optB88-vdW predicts that tetragonal pentavanadium trisilicide has a magnetic moment of 0.00 μB/formula unit. r²SCAN predicts that Rb2Ca2(SO4)3 langbeinite has a magnetic moment of 0.00 μB/formula unit. LDA predicts that Hf6Pd16Al7 [Fm-3m, cubic] has a magnetic moment of 0.00 μB/formula unit. WC predicts that MnRhPtSn [F-43m, cubic] (remark: another spin order may be lower) has a magnetic moment of 4.34 μB/formula unit. WC gives Mg2Co [P6222] (remark: another spin order may be lower) a magnetic moment of 0.99 μB/formula unit. r²SCAN gives EuYSi4N7 [P6_3mc, hexagonal] a magnetic moment of 7.00 μB/formula unit. r²SCAN+rVV10 predicts that Rb4ZnBi2 [C222_1, orthorhombic] has a magnetic moment of 0.00 μB/formula unit. r²SCAN+rVV10 gives Ba3Sb [Pnma, orthorhombic] a magnetic moment of 0.00 μB/formula unit. PBE gives Eu2HgIn [Fm-3m, cubic] (remark: another spin order may be lower) a magnetic moment of 13.92 μB/formula unit. vdW-DF-cx gives Y3Te4 [R-3m, rhombohedral] a magnetic moment of 0.00 μB/formula unit. PBE+U gives Ba4HfV3O12 [Cmmm, orthorhombic] (remark: another spin order may be lower) a magnetic moment of 3.0 μB/formula unit. r²SCAN+U gives Na5V3F14 [P4/mnc, tetragonal] (remark: the magnetic order is undecided) a magnetic moment of 0.00 μB/formula unit. HSE06 predicts that stannite copper zinc silicon sulfide has a magnetic moment of 0.00 μB/formula unit. r²SCAN gives Li6Hg2O [Fm-3m, cubic] a magnetic moment of 0.00 μB/formula unit. r²SCAN gives SrGe2B2O8 [Pnma, orthorhombic] a magnetic moment of 0.00 μB/formula unit. r²SCAN gives Ag2ZnGeS4 [Pc, monoclinic] a magnetic moment of 0.00 μB/formula unit. HSE06 predicts that Zr5Fe4Rh [P4/mmm, tetragonal] has a magnetic moment of 4.77 μB/formula unit. r²SCAN+rVV10 gives Pr2Ga [Pnma, orthorhombic] (remark: 4f moments left out) a magnetic moment of 0.00 μB/formula unit. r²SCAN+rVV10 predicts that Ge2TeS [P2_1/m, monoclinic] has a magnetic moment of 0.00 μB/formula unit. r²SCAN predicts that MgCuGa2 [P4_2/mnm, tetragonal] has a magnetic moment of 0.00 μB/formula unit. r²SCAN predicts that ZnAl2SiN4 [P2_1, monoclinic] has a magnetic moment of 0.00 μB/formula unit. r²SCAN gives La2TiNiO6 [R-3, rhombohedral] (remark: other calculations of this phase find no net moment) a magnetic moment of 2.0 μB/formula unit. rev-vdW-DF2 predicts that (SF6)7(SeF6) [Im-3m, cubic] has a magnetic moment of 0.00 μB/formula unit. WC gives Pt2MnGa [Fm-3m, cubic] (remark: another spin order may be lower) a magnetic moment of 4.05 μB/formula unit.